{"compound": "antifluorite potassium selenide", "method": "PBEsol", "remark": "without LO-TO splitting", "highest-frequency Γ mode without LO–TO splitting [cm-1]": 124}